{"formula": "ErFe3(BO3)4", "sg": "R32", "xc": "r2SCAN+U", "largest sphere-integrated spin magnetic moment (4f moments omitted) [Bohr magnetons]": 4.04}